r2SCAN gives monoclinic K3Ac2PuO6 in C2/m, monoclinic a magnitude of the Pu spin magnetic moment with spin-orbit coupling of 4.25 μB.
r2SCAN+U predicts that orthorhombic Gd2FeSbO7 in Imma, orthorhombic has a magnitude of the Gd spin magnetic moment with spin-orbit coupling of 6.81 μB and a magnitude of the Fe spin magnetic moment with spin-orbit coupling of 4.02 μB.
r2SCAN+U gives trigonal RbMnNpBr6 in P-31c, trigonal a magnitude of the Mn spin magnetic moment with spin-orbit coupling of 4.58 μB and a magnitude of the Np spin magnetic moment with spin-orbit coupling of 3.64 μB.
r2SCAN gives triclinic Ni8Pt6Al in P-1, triclinic a magnitude of the Ni spin magnetic moment with spin-orbit coupling of 0.80 μB, a magnitude of the Pt spin magnetic moment with spin-orbit coupling of 0.29 μB and a total spin mag. moment incl. SO coupling of 7.50 μB per formula unit.
r2SCAN+rVV10 predicts that monoclinic Tl2Np2PuS6 in C2/m, monoclinic has a magnitude of the Np spin magnetic moment with spin-orbit coupling of 3.19 μB and a magnitude of the Pu spin magnetic moment with spin-orbit coupling of 4.43 μB.
r2SCAN predicts that monoclinic Pd3PtCu in P21/m, monoclinic has a magnitude of the Pd spin magnetic moment with spin-orbit coupling of 0.24 μB, a magnitude of the Pt spin magnetic moment with spin-orbit coupling of 0.32 μB and a total spin mag. moment incl. SO coupling of 1.04 μB per formula unit.
r2SCAN+U gives tetragonal NaPu4Cl10 in I4/m, tetragonal a magnitude of the Pu spin magnetic moment with spin-orbit coupling of 5.24 μB and a total spin mag. moment incl. SO coupling of 22.49 μB per formula unit.
r2SCAN predicts that cubic Nb6MnSn in Pm-3, cubic has a magnitude of the Nb spin magnetic moment with spin-orbit coupling of 0.21 μB, a magnitude of the Mn spin magnetic moment with spin-orbit coupling of 3.44 μB and a total spin mag. moment incl. SO coupling of 1.12 μB per formula unit.
r2SCAN+U gives trigonal Na2NpF6 in P321, trigonal a magnitude of the Np spin magnetic moment with spin-orbit coupling of 2.47 μB.
r2SCAN gives monoclinic CmO(OH) in P21/m, monoclinic an absolute local spin moment on curium including SOC of 6.21 μB.
r2SCAN+rVV10 gives monoclinic EuZrI6 in C2/c, monoclinic a magnitude of the Eu spin magnetic moment with spin-orbit coupling of 6.78 μB and a total spin mag. moment incl. SO coupling of 6.98 μB per formula unit.
r2SCAN+U+rVV10 gives triclinic FeTeBr7 in P1, triclinic a magnitude of the Fe spin magnetic moment with spin-orbit coupling of 3.85 μB.
r2SCAN+rVV10 gives monoclinic NaCuCrTe3 in P21/m, monoclinic a magnitude of the Cr spin magnetic moment with spin-orbit coupling of 3.08 μB and a total spin mag. moment incl. SO coupling of 2.72 μB per formula unit.
r2SCAN predicts that Ni2Ir in Pnma has a magnitude of the Ir spin magnetic moment with spin-orbit coupling of 0.66 μB and a total spin mag. moment incl. SO coupling of 2.22 μB per formula unit.
r2SCAN+rVV10 gives rhombohedral K4Pu3ZrS8 in R-3m, rhombohedral a magnitude of the Pu spin magnetic moment with spin-orbit coupling of 4.63 μB, a magnitude of the Zr spin magnetic moment with spin-orbit coupling of 0.25 μB and a total spin mag. moment incl. SO coupling of 15.53 μB per formula unit.
r2SCAN predicts that tetragonal IrPd8 in I4/mmm, tetragonal has a magnitude of the Ir spin magnetic moment with spin-orbit coupling of 1.12 μB, a magnitude of the Pd spin magnetic moment with spin-orbit coupling of 0.37 μB and a total spin mag. moment incl. SO coupling of 3.93 μB per formula unit.
r2SCAN gives orthorhombic CuMnSnS4 in Imma, orthorhombic a magnitude of the Mn spin magnetic moment with spin-orbit coupling of 3.89 μB and a total spin mag. moment incl. SO coupling of 4.00 μB per formula unit.
r2SCAN+rVV10 predicts that monoclinic Rb2AcNpSe4 in P2/m, monoclinic has a magnitude of the Np spin magnetic moment with spin-orbit coupling of 3.64 μB and a total spin mag. moment incl. SO coupling of 3.88 μB per formula unit.
r2SCAN+rVV10 predicts that Tl2AgBr3Cl in Amm2 has a magnitude of the Ag spin magnetic moment with spin-orbit coupling of 0.26 μB.
r2SCAN+U gives RbUMoO6 in Imma a magnitude of the Mo spin magnetic moment with spin-orbit coupling of 0.51 μB and a total spin mag. moment incl. SO coupling of 0.99 μB per formula unit.
r2SCAN gives Ta6MnSn2 in P-62m a magnitude of the Mn spin magnetic moment with spin-orbit coupling of 1.21 μB and a total spin mag. moment incl. SO coupling of 0.75 μB per formula unit.
r2SCAN+rVV10 gives monoclinic K3Pb2NpSe6 in C2/m, monoclinic a magnitude of the Np spin magnetic moment with spin-orbit coupling of 2.74 μB.
r2SCAN+rVV10 predicts that orthorhombic TlGdMnSe3 in Cmcm, orthorhombic has a magnitude of the Gd spin magnetic moment with spin-orbit coupling of 6.96 μB and a magnitude of the Mn spin magnetic moment with spin-orbit coupling of 4.10 μB.
r2SCAN+rVV10 gives orthorhombic TlCeHgTe3 in Cmcm, orthorhombic a magnitude of the Ce spin magnetic moment with spin-orbit coupling of 1.04 μB.
r2SCAN+U gives orthorhombic ZnCoPu2O8 in Cmmm, orthorhombic a magnitude of the Co spin magnetic moment with spin-orbit coupling of 2.52 μB and a magnitude of the Pu spin magnetic moment with spin-orbit coupling of 1.80 μB.
r2SCAN gives orthorhombic YCoSn3 in Cmmm, orthorhombic a magnitude of the Co spin magnetic moment with spin-orbit coupling of 0.27 μB.
r2SCAN predicts that monoclinic Ag2CmO4 in C2/c, monoclinic has an absolute local spin moment on curium including SOC of 6.25 μB and a total spin mag. moment incl. SO coupling of 5.84 μB per formula unit.
r2SCAN predicts that trigonal YPt2O6 in P-31m, trigonal has a magnitude of the Pt spin magnetic moment with spin-orbit coupling of 0.09 μB and a total spin mag. moment incl. SO coupling of 0.54 μB per formula unit.
r2SCAN+U predicts that KSr2NpBr8 in P2/m has a magnitude of the Np spin magnetic moment with spin-orbit coupling of 3.65 μB and a total spin mag. moment incl. SO coupling of 3.89 μB per formula unit.
r2SCAN+U gives Mn4Ta2O9 in P-3c1 a magnitude of the Mn spin magnetic moment with spin-orbit coupling of 4.18 μB.
r2SCAN+U+rVV10 predicts that rhombohedral RbPbCo2Br8 in R-3, rhombohedral has a magnitude of the Co spin magnetic moment with spin-orbit coupling of 2.57 μB.
r2SCAN predicts that monoclinic Ba2LaIrO6 in C2/m, monoclinic has a magnitude of the Ir spin magnetic moment with spin-orbit coupling of 0.77 μB and a total spin mag. moment incl. SO coupling of 1.76 μB per formula unit.